Crystal; Symmetry; Case; lab value; Method; Remark; Surface ionization potential (IP) [eV]
In2AlN3; No. 36; (310) surface, terminated by N over In, from the bulk band edges; -; r2SCAN; -; 5.66
Li4SrAs2; No. 166; (11-20) surface, 8.7 Å thick layer; -; HSE06; -; 4.08
Pb4SnTe5; No. 139; (110) surface, 9.6 Å thick layer; -; LDA; -; 4.70
HfZrN2O; I4mm; (100) surface, 4.0 Å film; -; r2SCAN; -; 5.13
BaDy2S4; Pnma; (001) surface, ending in S over BaS, from the bulk band edges; -; HSE06; 4f levels left out; 6.16
Ga2SeS; R3m; sheet, 3 layers; -; HSE06@PBE; doubtful; 5.59
Ag3AsSe4; Pmn21; (100) surface, 11.9 Å film; -; HSE06; -; 5.30
GaP; P42/mnm; (001) surface, 3.8 Å film; GaP (F-43m): surface ionisation energy = 5.86 eV; HSE12; -; 6.52